DFT results

Zr3BN in R32 by PBEsol => formation energy per atom -1.0 eV per atom
quadruple perovskite CeCu3Fe4O12 in Im-3 by r2SCAN+U => average QTAIM atomic volume of Ce 14.6 Å3, average QTAIM atomic volume of Cu 9.4 Å3, average QTAIM atomic volume of Fe 7.2 Å3, average QTAIM atomic volume of O 10.9 Å3
InB6N4As3 in Imm2 by PET-OMat-S (machine-learned potential) => lowest zone-center optical phonon frequency (negative if imaginary) 76.92 cm^-1
Ba2SrAs4 in Fdd2, S_As, Wyckoff position 16b at (0.09, 0.33, 1.0), most favourable chemical potential limit for the defect by r2SCAN+rVV10 with HSE06 band edges => formation energy at the VBM for charge state +1 0.72 eV, formation energy at the VBM for charge state -1 1.92 eV
Hf(AsO4)F in C2/m, electron transport by HSE06 + spin-orbit coupling => Seebeck coefficient at 600 K and a carrier concentration of 1e+18 cm⁻³ -662 μV K⁻¹, Seebeck coefficient at 600 K and a carrier concentration of 1e+19 cm⁻³ -465 μV K⁻¹, Seebeck coefficient at 600 K and a carrier concentration of 1e+20 cm⁻³ -277 μV K⁻¹, Seebeck coefficient at 600 K and a carrier concentration of 1e+21 cm⁻³ -119 μV K⁻¹
BaSrHf2O6 in R3, +0.75% shear strain between [0001] and [11-20] by DD-RSH-CAM => calculated Eg^dir 7.605 eV
Ba2GeP2 in P21/c, for T = 300 K by r2SCAN+rVV10 => median mean free path (MFP) of heat-conducting phonons 40 nm, median vg (heat carriers) 2.2 km s⁻¹, median relaxation time of heat-carrying phonons 17 ps
La(H2PO2)3·H2O in P-1 by r2SCAN+rVV10 => single-crystal elastic constant C24 0.1 GPa, single-crystal elastic constant C25 -1.7 GPa, single-crystal elastic constant C26 8.0 GPa, single-crystal elastic constant C34 1.4 GPa, single-crystal elastic constant C35 -4.0 GPa, single-crystal elastic constant C36 -6.0 GPa
HfTiCo2Ir2Zn2 in P-4m2 by r2SCAN => occupation n_5d per Ir atom 8.2, DOS-weighted average of E − EF over occupied Ir 5d states -3.01 eV, occupation n_3d per Zn atom 9.9, DOS-weighted average of E − EF over occupied Zn 3d states -7.04 eV
quartz (SiO2) in P3221, at a pressure of 8 GPa by HSE06+BSE => Eb^exc of the direct-exciton ground state 0.980 eV, index of refraction n at a wavelength of 589 nm accounting for electron-hole attraction 1.656; vs measured: SiO2 (quartz, P3121) at ambient pressure: refractive index = 1.543 (single crystal, at 755 nm); SiO2 (α-quartz, P3121) at ambient pressure: exciton binding energy = 0.6 eV (single crystal, approximate, absorption edge minus first exciton peak)
AgGaC4P2N2 in Cmm2 by r2SCAN => atomic volume 27 A^3/atom
Ag2NiRhO4 in P2/m by HSE06 => calculated spin-resolved band gap (one channel) 2.36 eV
Tl-1212 TlBa2PrCu2O7 by r2SCAN => electron density-of-states effective mass 2.4 m₀, effective density of states at the conduction band edge at 300 K 9.4e+19 cm⁻³, energy separation to the next conduction band of the same spin 0.00 eV, hole effective mass mh* 0.56 m₀, hole DOS effective mass 3.0 m₀, effective density of states in the valence band at 300 K 1.3e+20 cm⁻³
Mg3Ga4 in Immm by r2SCAN (remark: elastically unstable) => single-crystal elastic constant C44 15.4 GPa, single-crystal elastic constant C55 -3.1 GPa, single-crystal elastic constant C66 18.8 GPa
KZn2(BO3)Br2 in R32 by r2SCAN => k²_max (thickness-shear mode) 1.4 %, maximum effective transverse piezoelectric coefficient e31,f 0.17 C/m², maximum energy harvesting figure of merit 0.74 GPa
(100) defect chalcopyrite ZnGa2Se4 surface, top layer half a layer of Se, then ZnGa2 by r2SCAN => offset of occupied surface levels above the VB edge 0.65 eV, direction-averaged surface stress (tensile positive) 0.0 N/m
Ba4TiSb4 in P42/nmc by r2SCAN+rVV10 shifted to the HSE06 gap => calculated absorption edge offset above Eg 0.06 eV, direct absorption onset at α = 10 μm⁻¹ 1.50 eV, 589 nm absorption coefficient due to k-conserving transitions 32 per μm, ideal solar cell efficiency for a 0.5 μm thick absorber with direct absorption only 30.5 %
Ca2Pd2Sb in C2/c by r2SCAN => DOS at the Fermi level (SOC included) 0.37 per eV per atom
Cs2TeCl4F2 in I4/mmm by r2SCAN+rVV10 => calculated minimum vertical band gap in the presence of SOC 3.05 eV
CrMo in Fd-3m, constrained to the VMo lattice by HSE06 => calculated energy band gap 0.0 eV
trirutile ZnTa2O6, Co_Zn, at the chemical potential limit most favorable to the defect by r2SCAN with HSE06 band edges (remark: further charges may be stable) => formation energy for EF in the middle of the band gap -0.08 eV
Sc2PtSi in Amm2 by r2SCAN => optical absorption per unit volume of a small spherical particle in water between 400 and 700 nm 18 μm²/μm³, optical absorption per unit volume of a small spherical particle in water between 700 and 1350 nm 5.0 μm²/μm³
Sc2HfInC in P4/mmm, uniaxially strained by +1.5% along [110] by HSE06 (remark: without LO-TO splitting) => ω_max(Γ) 554 cm^-1
Hf4C2S in R-3m by r2SCAN => ε2 at 3 eV excluding the intraband (Drude) term 9.9, ε2 at 5 eV excluding the intraband (Drude) term 9.1